DFT results

| formula | symmetry | case | method | remark | result | measured |
|---|---|---|---|---|---|---|
| GeSiS₃ | P2₁/c | two-dimensional structure, 2-layer-thick film | rVV10 | - | cleavage energy 0.38 J/m² | - |
| Sc₄Pd₄Pt₅ | I4/m | - | r²SCAN | - | quadrupole coupling size (Pd) 97.5 MHz; highest NQR line (Pd) 27.3 MHz | - |
| Li3Mn5Ni5Ge5 | Pmmn | - | r²SCAN | - | energy of formation -0.19 eV per atom | - |
| Ba₂ZnSbP | P2₁/m | p-type conduction | HSE06+SOC | - | highest power factor over relaxation time (300 K) 4.6 ×10¹⁰ W/(m K² s); highest power factor over relaxation time (600 K) 12 ×10¹⁰ W/(m K² s); highest power factor over relaxation time (900 K) 18 ×10¹⁰ W/(m K² s) | - |
| melt-quenched amorphous lanthanum-aluminum-oxygen (20 at.% La, 20 at.% Al and 60 at.% O) | - | Al vacancy | HSE06 | this method failed its lab check; a learned potential made the glass | standard deviation over sites of the transition level above valence band (-1/-2) 0.19 eV; standard deviation over sites of the transition level above valence band (-2/-3) 0.20 eV; standard deviation over sites of the transition level above valence band (-1/-3) 0.13 eV | - |
| TaS₄ | C2/c | - | r2SCAN+SOC | The undoped crystal's own electrons and holes change the coefficient by 10 μV/K or more up to 10¹⁸ per cm³ at 600 K and up to 10¹⁹ at 900 K, and the second set's often at heavier doping and lower temperature too. Those values hang on the gap, and on giving electrons and holes the same relaxation time. r2SCAN usually makes a gap too narrow. HSE06 gives these bands a gap of 1.29 eV | undoped conductivity over relaxation time (best conducting, 600 K) 0.030 ×10¹⁸ per Ω m s; undoped conductivity over relaxation time (best conducting, 900 K) 0.46 ×10¹⁸ per Ω m s; undoped conductivity over relaxation time (second, 600 K) 0.030 ×10¹⁸ per Ω m s; undoped conductivity over relaxation time (second, 900 K) 0.43 ×10¹⁸ per Ω m s; undoped conductivity over relaxation time (third, 600 K) 0.0037 ×10¹⁸ per Ω m s; undoped conductivity over relaxation time (third, 900 K) 0.046 ×10¹⁸ per Ω m s | - |
| RbAgCdTe₂ | I4̄m2 | - | r2SCAN+rVV10 shifted to the HSE06 gap | - | refractive index at 589 nm (across c) 2.88; refractive index at 589 nm (along c) 3.06 | - |
| Rh4Pt4In | I4/mmm | - | r²SCAN | - | interband ε2 (0.5 eV) 177; interband ε2 (0.75 eV) 88; interband ε2 (1 eV) 51; interband ε2 (1.25 eV) 37; interband ε2 (1.5 eV) 34; interband ε2 (2 eV) 25 | - |
| ZnTe | P6422 | -2.4% uniaxial strain along [1-100], other dimensions held | r²SCAN | - | theoretical smallest direct gap 1.201 eV | unstrained ZnTe (zincblende, F-43m): band gap = 2.28 eV (300 K) |
| Mn₂UNpO₈ | Cmmm | - | r2SCAN+U shifted to the HSE06 gap | - | refractive index at long wavelengths 2.54; electronic permittivity 6.45; refractive index at 589 nm 2.56; birefringence at long wavelengths 0.069; birefringence at 589 nm 1.780; onset of direct absorption at 1 per μm 1.37 eV | - |
| Ba₄Ti₃O₁₀ | Fmm2 | Ti vacancy, 8c site at fractional coordinates (0, 0.14, 0.49), growth optimized for forming this defect | r2SCAN with HSE06 band edges | further charges may be stable | formation energy with Fermi level at valence band top (charge -4) 9.87 eV | - |
| LaSc(AsO4)2 | P-3m1 | - | r²SCAN | has imaginary modes | electronic permittivity 3.35; refractive index 1.83; birefringence 0.020; reflectance below the gap 0.086; electronic polarisability 18.4 Å³ per formula unit; highest polar longitudinal frequency 958 cm-1 | - |
| Ba2CuUO6 | I4/m | at 300 K | r²SCAN | - | frequency below which heat is carried in 100 nm grains (50%) 103 cm-1; frequency below which heat is carried in 100 nm grains (90%) 475 cm-1 | - |
| Nb₃TeSe₅ | Cm | - | r2SCAN+D3(BJ) | - | volume 22.7 Å³ per atom | - |
| Ti₃Nb₂Ir | Cmmm | - | r²SCAN | - | absorption of a small sphere in water (400 to 700 nm) 11 μm²/μm³; absorption of a small sphere in water (700 to 1350 nm) 4.4 μm²/μm³ | - |
| Ca2PbO4 | Pbam | - | r²SCAN | - | electrons per atom (filled shells, Pb 6s) 1.0; band centre from the valence band top (filled shells, Pb 6s) -6.42 eV; electrons per atom (filled shells, Pb 6p) 0.9; band centre from the valence band top (filled shells, Pb 6p) -2.91 eV; electrons per atom (filled shells, O 2p) 5.1; band centre from the valence band top (filled shells, O 2p) -1.47 eV | - |